Calculated properties

| crystal | space group | system | theory | remark | result |
|---|---|---|---|---|---|
| wurtzite ZnO | P63mc | Cu on Zn's site next to N on O's site | HSE | shallow levels aren't counted | most positive stable charge state 3 e; most negative thermodynamically stable charge state -1 e |
| 4H-SiC | P63mc | Al on Si's site next to a vacancy of Si | HSE | Al_Si–v_Si(0) can rearrange into a lower defect; Al_Si–v_Si can rearrange into a lower defect; shallow levels aren't counted | most positive stable charge state 0 e |
| diamond cubic elemental silicon | #227 | complex formed by substitutional carbon and hydrogen at an interstitial site (C_Si–H_i) | HSE | shallow levels aren't counted | most positive stable charge state 1 e; most negative thermodynamically stable charge state -1 e |
| monoclinic zirconium oxide | - | complex formed by carbon on the oxygen site and titanium on the zirconium site (C_O–Ti_Zr) | HSE | the host may rearrange around C_O–Ti_Zr(+6); C_O–Ti_Zr(+6) may not be converged; shallow levels aren't counted | most positive stable charge state 6 e |
| indium gallium zinc oxide | #10 | complex formed by magnesium on the zinc site and a zinc vacancy defect (Mg_Zn–Vac_Zn), ordered alloy | HSE | the host may rearrange around Mg_Zn–v_Zn(+1); a lower state of Mg_Zn–v_Zn(+1) may be missing; shallow levels aren't counted | most positive stable charge state 1 e |
| sapphire (aluminium oxide) | - | complex formed by nitrogen on the oxygen site and an oxygen vacancy defect (N_O–Vac_O) | HSE | shallow levels aren't counted | most positive stable charge state 4 e; most negative thermodynamically stable charge state -1 e |
| wurtzite aluminium nitride | - | oxygen on the nitrogen site (O_N) | HSE | shallow levels aren't counted | most positive stable charge state 1 e; most negative thermodynamically stable charge state -1 e |
| zinc-blende ZnS | F-43m | Al on Zn's site next to a vacancy of S | HSE | shallow levels aren't counted | most positive stable charge state 3 e; most negative thermodynamically stable charge state -1 e |
| baddeleyite-type hafnium dioxide | - | complex formed by scandium on the hafnium site and zirconium on the hafnium site (Sc_Hf–Zr_Hf) | HSE | shallow levels aren't counted | most positive stable charge state 1 e; most negative thermodynamically stable charge state -1 e |
| zinc blende SiGe | - | complex formed by antimony on the silicon site and hydrogen at an interstitial site (Sb_Si–H_i), ordered alloy | HSE | Sb_Si–H_i can rearrange into a lower defect; shallow levels aren't counted | most positive stable charge state 2 e |
| zinc blende indium monophosphide | #216 | complex formed by carbon on the phosphorus site and a phosphorus vacancy defect (C_P–Vac_P) | HSE | shallow levels aren't counted | most positive stable charge state 2 e; most negative thermodynamically stable charge state 0 e |
| zircon-type hafnium(IV) silicate | - | complex formed by nitrogen on the oxygen site and nitrogen on the oxygen site (N_O–N_O) | HSE | the host may rearrange around N_O–N_O(+3); shallow levels aren't counted | most positive stable charge state 3 e |